Computed values

At the r²SCAN level, Nb$_{4}$W$_{3}$ intermetallic in R-3m, #166 (remark: metallic, and in good metals electrons carry most of the heat) shows a bulk over shear modulus of 4.03, a longitudinal sound speed of 4.90 km/s, a transverse sound speed of 2.11 km/s, a mean sound speed of 2.39 km/s, a Debye temperature of 277 K and a minimum lattice thermal conductivity of 0.77 W/(m K).